We ran PET-OMAD-S (machine-learned potential) on Cs4AgAuBi2 in C2/m and found that its volume of the unit cell (16 atoms) is 669.5 Å³.